With MS2, we obtain for tetragonal TbB4 (space group P4/mbm, No. 127) a unit cell volume (Z = 4) of 200.0 Å³.
Calculations on LiBe2(BO3)F2 (space group Ccc2) with DFT-r2SCAN yield a cell volume of 459.0 Å³, a number of atoms in the cell of 36 and a volume per atom of 12.75 Å³.
Calculations on cubic CrSn15Te16 (space group Im-3m, No. 229) with r²SCAN+rVV10 yield a volume of the conventional unit cell of 1992 Å³, a number of atoms in the cell of 64 and a volume per atom of 31.13 Å³.
Calculations on trigonal Cu2InScO4 (space group P312, No. 149) with DFT-PBE yield a volume of the conventional unit cell of 326.1 Å³ and a number of atoms in the cell of 24.
Calculations on rhombohedral CsCrS2 (space group R-3m, No. 166) with DFT-PBEsol yield a unit cell volume (hexagonal axes) of 263.6 Å³ and a number of formula units Z of 3.
Calculations on trigonal Hg6S2Se3Te (space group P3m1, No. 156) with PET-MAD-S 1.6 (machine-learned potential) yield a unit cell volume (12 atoms) of 353.3 Å³.
Calculations on Co2NiCu (space group C2/m) with EAM (force field) yield a unit-cell volume of 89.83 Å³, a number of atoms in the cell of 8 and a volume per atom of 11.23 Å³.
Calculations on orthorhombic CaPd3Si2 (space group Imma, No. 74) with DFT-r2SCAN yield a volume of the conventional unit cell (24 atoms) of 401.5 Å³ and a volume per atom of 16.73 Å³.
With DFT-r2SCAN, we obtain for hexagonal Sc7P3 (space group P6_3mc, No. 186) a volume of the conventional unit cell (20 atoms) of 395.9 Å³ and a volume per atom of 19.79 Å³.
Calculations on MgHf15Ge16 (space group Cm) with DFT-r2SCAN yield a conventional cell volume of 1166 Å³ and a number of atoms in the cell of 64.
With DFT-r2SCAN, we obtain for BaBiSnF7 (space group P4mm) a conventional cell volume (10 atoms) of 150.8 Å³.
Calculations on orthorhombic AuAgIn2Te4 (space group Fmm2, No. 42) with DFT-PBEsol yield a unit cell volume (32 atoms) of 1051 Å³ and a volume per atom of 32.83 Å³.